Simulation summary

Compound; Space group; System; Method; Remark; Result; measured
Mn(OH)3; P1; -; r2SCAN+U+rVV10; -; calculated minimum direct band gap 2.09 eV; -
cubic Laves phase HfFe₂; -; -; GGA-PBE; -; "density 11.29 g/cc; decomposition energy (negative if stable) -98 meV/atom; cohesion energy 5.76 eV per atom; N(EF) 0.67 per eV per atom"; -
tetragonal ordered Zr₀.₅Hf₀.₅O₂; I4₁/a; using the ZrGeO₄ cell parameters; PBE0@PBE; -; calculated band gap Eg 7.06 eV; -
zinc-blende GaP; F-43m; -; GGA-PBEsol; -; bulk modulus B 85 GPa; bulk modulus = 91.43 GPa
B2 common salt; Pm-3m; -; r²SCAN; -; "density 2.34 g/cc; decomposition energy (negative if stable) 160 meV/atom; cohesion energy 3.12 eV per atom"; "NaCl (Fm-3m): cohesive energy = 153 kcal/mol; NaCl (rock salt, Fm-3m): density = 2.17 g/cm³"
orthorhombic La₄Ga₉Ge; Amm2; -; GGA-PBEsol; -; heat of formation -0.69 eV per atom; -
orthorhombic TaNbCN; Pmm2; -; MACE-MPA-0 (machine-learned potential); -; heat of formation -0.64 eV per atom; -
tetragonal BaPd₂P₂; I4/mmm; -; MS2; doubtful: it includes the strain energy of another functional's geometry; heat of formation -0.67 eV per atom; -
cubic columbium carbide; -; under uniaxial strain of +1.2% in the [110] direction; PET-OMAD-S (machine-learned potential); without LO-TO splitting; top zone-centre optical mode 526 cm-1; unstrained NbC (Fm-3m): zone-centre TO phonon = 17 THz (zone-centre optical mode, TO and LO not distinguished)
Ba2PdUO6; Fm-3m; -; r2SCAN+U; -; "maximum magnetic moment on an individual atom 1.20 Bohr magnetons; magnetization 0.00 T; E(lowest non-FM order) − E(FM) -1 meV per magnetic atom"; -
NiF3; R-3; double counting: following, kelvin: 600; PBEsol+DMFT at 600 K with no U on the anions; -; magnetic-ion character at the poorer band edge in DMFT, set to 0 if gapless or if a wide band determines the gap 3 %; -
Bi in Ag at 320 °C and +1.5 GPa; -; -; GGA-PBEsol; positive pressure is hydrostatic tension; "solute–vacancy binding energy 0.256 eV; pre-exponential frequency factor 1.87 THz"; -